Simulation summary

DFT-PBE gives Tm₃NiSi₃ (space group C2/m, No. 12) a cell volume (28 atoms) of 529.8 Å³ and a volume per atom of 18.92 Å³.
DFT-r2SCAN gives Sc₄Zr₇Pb₂B₂₀ (space group P-6m2, No. 187) a cell volume V (33 atoms) of 383.1 Å³ and a volume per atom of 11.61 Å³.
SevenNet-l3i5 (machine-learned potential) gives Ca2MgPd2 (space group Immm) a volume of the unit cell (Z = 2) of 231.9 Å³ and a volume per atom of 23.19 Å³.
DFT-PBE gives Pb₅STe₄ (space group I4/mmm, No. 139) a unit cell volume of 675.8 Å³ and a number of atoms in the cell of 20.
r2SCAN+rVV10 gives CuSeS₃ (space group P2₁, No. 4) a volume of the conventional unit cell of 209.8 Å³, a number of formula units Z of 2 and a volume per atom of 20.98 Å³.
DFT-r2SCAN predicts that BaSr₄O₅ (space group I4/m, No. 87) has a volume of the unit cell of 360.2 Å³ and a number of atoms in the cell of 20.
DFT-PBE predicts that Li₄AgCuP₂ (space group R3m, No. 160) has a unit-cell volume (hexagonal axes) of 319.0 Å³ and a number of formula units Z of 3.
r2SCAN+U predicts that CsLaFe₂O₅ (space group P2₁/c, No. 14) has a unit cell volume (Z = 2) of 277.0 Å³.
rev-vdW-DF2 predicts that CdGeCS (space group Pmm2, No. 25) has a volume of the conventional unit cell of 72.26 Å³ and a number of formula units Z of 1.
DFT (LDA) predicts that MgSnPAs (space group I2₁2₁2₁, No. 24) has a cell volume V (Z = 4) of 406.0 Å³.
DFT-r2SCAN gives Ge₇Si₃ (space group R3m, No. 160) a unit cell volume (hexagonal axes) of 657.4 Å³ and a number of formula units Z of 3.
DFT-r2SCAN predicts that Rb₂PbO₂ (space group P-1, No. 2) has a volume of the conventional unit cell (Z = 4) of 505.6 Å³.
DFT-HSE06 gives Hg₅SSe₄ (space group R3m, No. 160) a cell volume V (hexagonal axes, 30 atoms) of 862.7 Å³.
DFT-r2SCAN predicts that Rh2CdHg3 (space group Cmmm) has a unit cell volume of 215.7 Å³, a number of formula units Z of 2 and a volume per atom of 17.97 Å³.
LAK predicts that K₂Pd (space group P6/mmm, No. 191) has a unit cell volume (Z = 1) of 93.70 Å³ and a volume per atom of 31.23 Å³.
optB86b-vdW gives CsCl-type AlRu a cell volume V (Z = 1) of 26.76 Å³.
DFT-r2SCAN predicts that MnFeAs2 (space group C2/m) has a unit cell volume (8 atoms) of 129.4 Å³.
DFT-HSE06 predicts that Ga₄NP₂Bi (space group Pmm2, No. 25) has a unit cell volume of 161.9 Å³ and a number of atoms in the cell of 8.
PET-MAD-S 1.6+D3(BJ) (machine-learned potential) gives SrCaIn2Al2TeSe7 (space group P1) a cell volume V of 393.8 Å³ and a number of formula units Z of 1.
DFT-r2SCAN gives SrCaSn (space group Pnma, No. 62) a cell volume of 420.0 Å³ and a number of formula units Z of 4.
OFR2 gives Nb₂MoCu (space group P4/mmm, No. 123) a volume of the conventional unit cell of 62.50 Å³ and a number of formula units Z of 1.
DFT-r2SCAN gives NaCaSiO3(OH) (space group P21) a cell volume (Z = 2) of 185.4 Å³ and a volume per atom of 11.59 Å³.
r2SCAN+U gives K5NaNi5(P2O7)4 (space group P1) a cell volume V of 616.6 Å³, a number of atoms in the cell of 47 and a volume per atom of 13.12 Å³.
WC predicts that Zr3Ti3Zn2Si (space group P-62m) has a volume of the unit cell (Z = 1) of 158.6 Å³.
DFT-PBEsol predicts that Ti₆SnPb (space group F4₁32, No. 210) has a volume of the unit cell (Z = 8) of 1128 Å³.
MACE-MPA-0 (machine-learned potential) gives Mg₂PdIn (space group F-43m, No. 216) a cell volume V of 297.0 Å³, a number of atoms in the cell of 16 and a volume per atom of 18.56 Å³.
DFT-r2SCAN gives Pt₉SnSb₂ (space group P2/m, No. 10) a unit-cell volume of 200.6 Å³ and a number of atoms in the cell of 12.
PET-OMat-S (machine-learned potential) gives Au2Sn (space group Fm-3m) a unit cell volume (12 atoms) of 275.2 Å³.
r2SCAN+rVV10 predicts that AgCuInGaTe₄ (space group I-4, No. 82) has a volume of the unit cell (16 atoms) of 479.4 Å³ and a volume per atom of 29.96 Å³.
DFT-PBEsol predicts that AmS2 (space group P21/m) (remark: not the ground state) has a volume of the unit cell (Z = 2) of 115.2 Å³.
SevenNet-l3i5 (machine-learned potential) predicts that In₂Sb (space group P6₃/mmc, No. 194) has a unit cell volume of 169.0 Å³ and a number of formula units Z of 2.
DFT-PBEsol predicts that MgFe2P2 (space group Pbcm) has a conventional cell volume (20 atoms) of 236.4 Å³ and a volume per atom of 11.82 Å³.